DFT results

* hexagonal Al3 Ge2 Rh1 Sc3 (space group P-62m): r²SCAN K_0 113 GPa
* orthorhombic Cu1 Mo1 O6 Te1 (space group P21212): r2SCAN+rVV10 exfoliation energy normalised by in-plane area 31.8 meV/Å², E_exf per atom 47 meV per atom, ionisation energy of the monolayer 7.02 eV